compound; space group; case; functional; defect formation energy [eV]
orthorhombic Ti3WMo2B4; Amm2, No. 38; neutral Mo-on-Ti antisite defect (10-fold site), 30-atom cell, μi = μi(pure element); DFT (PBEsol); 0.12